Calculated properties

SbTe3 (P4/mmm); PET-MAD-S 1.6 (machine-learned potential); unit cell volume (4 atoms): 127.2 Å³
Y2AsSb (P3m1); PET-MAD-S 1.6 (machine-learned potential); cell volume: 221.3 Å³; number of formula units Z: 2; volume per atom: 27.66 Å³
YTlS2 (R-3m); rev-vdW-DF2; cell volume V (hexagonal axes, 12 atoms): 311.2 Å³
GaLiY (C2/m); SevenNet-0 (machine-learned potential) (remark: doubtful: it relaxed to a cell whose proportions differ from the given one's by over 8%); cell volume (12 atoms): 250.9 Å³